Calculated properties

U2N2ICl [P4mm]; SevenNet-l3i5 (machine-learned potential); volume of the unit cell: 138.7 Å³; number of formula units Z: 1
rock-salt YTe [Fm-3m]; GGA-PBEsol; volume of the unit cell: 224.2 Å³; number of formula units Z: 4; volume per atom: 28.03 Å³
AgFe5O8 [P4332]; r2SCAN+U; volume of the unit cell (56 atoms): 620.5 Å³; volume per atom: 11.08 Å³
BaCuO2 (barium cuprate) [P4/mmm]; HSE12s; volume of the unit cell: 59.70 Å³; number of atoms in the cell: 4
PtTe3 [P4/mmm]; MS-PBEl; volume of the unit cell: 101.1 Å³; number of atoms in the cell: 4
KAuS2 [Cmcm]; r²SCAN; volume of the unit cell (Z = 4): 504.8 Å³
CsRb3Np2Te6 [C2/m]; r2SCAN+rVV10; volume of the unit cell: 996.5 Å³; number of formula units Z: 2
Mn2PtPd [P4/mmm]; GGA-PBE (remark: not the ground state); volume of the unit cell: 60.87 Å³; number of formula units Z: 1; volume per atom: 15.22 Å³
GeH2 (germylene) [P4_32_12]; rVV10; volume of the unit cell: 157.6 Å³; number of atoms in the cell: 12; volume per atom: 13.13 Å³
ZrTiGe2O8 [Immm]; DFT-LDA; volume of the unit cell: 245.4 Å³; number of formula units Z: 2; volume per atom: 10.22 Å³
CaAgCu2F8 [I-4]; r2SCAN+U; volume of the unit cell (Z = 2): 306.7 Å³
K2TiN2 [P-3m1]; GAM; volume of the unit cell (5 atoms): 93.76 Å³
Ti2NbVS8 [Pmmm]; DFT-LDA; volume of the unit cell: 220.4 Å³; number of formula units Z: 1; volume per atom: 18.37 Å³
Y2ZrC3 [C2/m]; GGA-PBEsol; volume of the unit cell (12 atoms): 176.5 Å³
AgAlTe2 [Fdd2]; r²SCAN; volume of the unit cell: 981.7 Å³; number of atoms in the cell: 32
LaCdPTe [R-3m]; GGA-PBEsol; volume of the unit cell (hexagonal axes): 698.8 Å³; number of atoms in the cell: 24